| formula | space group | method | result | expt. |
|---|---|---|---|---|
| CuV2O6 | P-1 | HSE06 hybrid DFT | calculated minimum direct band gap 3.73 eV | - |
| defect chalcopyrite cadmium thioaluminate | - | HSE06 hybrid DFT | calculated minimum direct band gap 4.09 eV | band gap 4.2 eV (tetragonal, approximate) |
| FrRbH2Cl4 | #97 | HSE06 hybrid DFT | calculated minimum direct band gap 6.56 eV; calculated band gap in the presence of spin-orbit coupling 6.42 eV; calculated minimum direct band gap with spin-orbit coupling 6.43 eV | - |
| sodium ditungstate | #36 | r2SCAN meta-GGA | calculated minimum direct band gap 2.88 eV; calculated band gap in the presence of spin-orbit coupling 2.59 eV | - |
| delafossite LaCuO2 | - | HSE06 hybrid DFT | calculated minimum direct band gap 3.94 eV | - |
| CuBeO2 | #131 | r²SCANh | calculated minimum direct band gap 2.62 eV; theoretical density 5.03 g/cc | - |
| β-Tl2UO2(TeO3)2 | - | HSE06 hybrid DFT | calculated minimum direct band gap 3.28 eV; calculated band gap in the presence of spin-orbit coupling 3.06 eV; calculated minimum direct band gap with spin-orbit coupling 3.08 eV | - |
| C8H16N4O2 | P21/c | HSE06 hybrid DFT | calculated minimum direct band gap 6.15 eV; calculated band gap in the presence of spin-orbit coupling 6.15 eV | - |